{"formula": "CuO16W4Zn3", "sg": "P2", "xc": "DFT (r2SCAN)", "electron effective mass along a [m₀]": 1.8, "effective mass of electrons along the ab-plane normal [m₀]": 9.8, "m_e*[010] [m₀]": 19}
{"formula": "Au2CaS4Sn", "sg": "I222", "xc": "r²SCAN+rVV10", "m_e*[010] [m₀]": 0.34, "electron effective mass along a [m₀]": 0.35, "electron effective mass along the c axis [m₀]": 1.1}
{"formula": "AgCaCl6Cr", "sg": "P-31c", "xc": "r²SCAN+U", "electron mass m* in the basal (ab) plane [m₀]": 4.6, "electron effective mass along the c axis [m₀]": 1.8}
{"formula": "CaO", "sg": "P6_3/mmc", "xc": "DFT (r2SCAN)", "electron mass m* in the basal (ab) plane [m₀]": 0.41, "electron effective mass along the c axis [m₀]": 0.59, "measured": "CaO (phase not stated): electron mass = 0.68 m_e (700 to 800 K, polaron, Hall mobility), electron mass = 0.5 m_e (700 K, Hall mobility)"}